DFT results

- MgAl6O10 [Cm]: DFT (r2SCAN) (remark: signs depend on the cell's orientation) piezoelectric coefficient d11 -0.2 pC/N, piezoelectric coefficient d12 0.2 pC/N, piezoelectric coefficient d13 -0.1 pC/N, piezoelectric coefficient d15 0.1 pC/N, piezoelectric coefficient d24 0.3 pC/N, piezoelectric coefficient d26 0.4 pC/N
- CaAl2As2O7 [R32]: DFT (r2SCAN) (remark: signs depend on the cell's orientation) piezoelectric coefficient d11 2.8 pC/N, piezoelectric coefficient d14 0.1 pC/N
- ordered YAgSe1.5S0.5 [Cm]: DFT (r2SCAN) (remark: signs depend on the cell's orientation) piezoelectric coefficient d11 1.5 pC/N, piezoelectric coefficient d12 -0.4 pC/N, piezoelectric coefficient d13 -0.8 pC/N, piezoelectric coefficient d15 -3.4 pC/N, piezoelectric coefficient d24 0.1 pC/N, piezoelectric coefficient d26 -2.6 pC/N
- CaInF3 [R3m]: DFT (r2SCAN) (remark: signs depend on the cell's orientation) piezoelectric coefficient d15 0.1 pC/N, piezoelectric coefficient d22 12.4 pC/N, piezoelectric coefficient d31 -14.5 pC/N, piezoelectric coefficient d33 56.7 pC/N
- Lu3Y13O24 [P1]: DFT (r2SCAN) (remark: signs depend on the cell's orientation) piezoelectric coefficient d11 0.0 pC/N, piezoelectric coefficient d12 0.0 pC/N, piezoelectric coefficient d13 0.0 pC/N, piezoelectric coefficient d14 0.1 pC/N, piezoelectric coefficient d15 0.0 pC/N, piezoelectric coefficient d16 0.0 pC/N
- In2S3 [P61]: r²SCAN+rVV10 and r²SCAN (remark: signs depend on the cell's orientation) piezoelectric coefficient d14 -1.4 pC/N, piezoelectric coefficient d15 -2.3 pC/N, piezoelectric coefficient d31 -2.1 pC/N, piezoelectric coefficient d33 10.3 pC/N
- Na2BaSi2O6 [P21]: DFT (r2SCAN) (remark: signs depend on the cell's orientation) piezoelectric coefficient d14 1.1 pC/N, piezoelectric coefficient d16 6.0 pC/N, piezoelectric coefficient d21 3.1 pC/N, piezoelectric coefficient d22 -0.6 pC/N, piezoelectric coefficient d23 -1.2 pC/N, piezoelectric coefficient d25 1.7 pC/N
- Hg3AsS4Cl [P63mc]: DFT (r2SCAN) (remark: signs depend on the cell's orientation) piezoelectric coefficient d15 5.2 pC/N, piezoelectric coefficient d31 -0.8 pC/N, piezoelectric coefficient d33 12.7 pC/N
- NiCo4VS8 [R3m]: r²SCAN+U and HSE06 (remark: signs depend on the cell's orientation) piezoelectric coefficient d11 -4.2 pC/N, piezoelectric coefficient d12 -1.2 pC/N, piezoelectric coefficient d13 3.2 pC/N, piezoelectric coefficient d15 -5.0 pC/N, piezoelectric coefficient d24 -1.9 pC/N, piezoelectric coefficient d26 -6.8 pC/N
- ordered PbZr0.75Ti0.25O3 [Cm]: DFT (r2SCAN) (remark: signs depend on the cell's orientation) piezoelectric coefficient d31 46.3 pC/N, piezoelectric coefficient d32 15.4 pC/N, piezoelectric coefficient d33 -72.7 pC/N, piezoelectric coefficient d35 25.3 pC/N
- K5La4Si4O16F [I-4]: DFT (r2SCAN) (remark: signs depend on the cell's orientation) piezoelectric coefficient d14 0.2 pC/N, piezoelectric coefficient d15 -1.1 pC/N, piezoelectric coefficient d31 2.0 pC/N, piezoelectric coefficient d36 2.9 pC/N
- Al2GeTe [I-42d]: r²SCAN+rVV10 and r²SCAN (remark: signs depend on the cell's orientation) piezoelectric coefficient d14 4.4 pC/N, piezoelectric coefficient d36 4.5 pC/N
- BaSr2Mn2Si4O14 [C2]: r²SCAN+U and HSE06 (remark: signs depend on the cell's orientation) piezoelectric coefficient d34 1.9 pC/N, piezoelectric coefficient d36 -26.6 pC/N
- Mg2MnMoO6 [P1]: r²SCAN+U and HSE06 (remark: signs depend on the cell's orientation) piezoelectric coefficient d21 -0.3 pC/N, piezoelectric coefficient d22 1.2 pC/N, piezoelectric coefficient d23 -0.2 pC/N, piezoelectric coefficient d24 6.3 pC/N, piezoelectric coefficient d25 -2.9 pC/N, piezoelectric coefficient d26 -1.5 pC/N
- AgAlGeTe4 [I-4]: r²SCAN+rVV10 and r²SCAN (remark: signs depend on the cell's orientation) piezoelectric coefficient d14 1.2 pC/N, piezoelectric coefficient d15 2.8 pC/N, piezoelectric coefficient d31 4.0 pC/N, piezoelectric coefficient d36 3.4 pC/N
- MgBeSi2P4 [I-4]: DFT (r2SCAN) (remark: signs depend on the cell's orientation) piezoelectric coefficient d14 -0.2 pC/N, piezoelectric coefficient d15 0.9 pC/N, piezoelectric coefficient d31 0.2 pC/N, piezoelectric coefficient d36 -0.3 pC/N
- Sn2O(SO4) [P-421c]: DFT (r2SCAN) (remark: signs depend on the cell's orientation) piezoelectric coefficient d14 -9.0 pC/N, piezoelectric coefficient d36 7.0 pC/N
- ordered FeAs0.5P1.5 [Pm]: DFT (r2SCAN) (remark: signs depend on the cell's orientation) piezoelectric coefficient d11 -0.3 pC/N, piezoelectric coefficient d12 0.2 pC/N, piezoelectric coefficient d13 0.1 pC/N, piezoelectric coefficient d15 0.0 pC/N, piezoelectric coefficient d24 -0.9 pC/N, piezoelectric coefficient d26 -0.3 pC/N
- Zn2FeWO6 [P1]: r²SCAN+U and HSE06 (remark: signs depend on the cell's orientation) piezoelectric coefficient d11 -2.6 pC/N, piezoelectric coefficient d12 3.4 pC/N, piezoelectric coefficient d13 0.5 pC/N, piezoelectric coefficient d14 -4.2 pC/N, piezoelectric coefficient d15 11.8 pC/N, piezoelectric coefficient d16 1.1 pC/N
- Ba5OSe4 [I4]: r²SCAN+rVV10 and r²SCAN (remark: signs depend on the cell's orientation) piezoelectric coefficient d14 -4.1 pC/N, piezoelectric coefficient d15 8.6 pC/N, piezoelectric coefficient d31 -1.2 pC/N, piezoelectric coefficient d33 5.1 pC/N
- SrCaNiWO6 [Pc]: r²SCAN+U and HSE06 (remark: signs depend on the cell's orientation) piezoelectric coefficient d11 -2.1 pC/N, piezoelectric coefficient d12 0.1 pC/N, piezoelectric coefficient d13 1.6 pC/N, piezoelectric coefficient d15 1.5 pC/N, piezoelectric coefficient d24 -2.7 pC/N, piezoelectric coefficient d26 -0.7 pC/N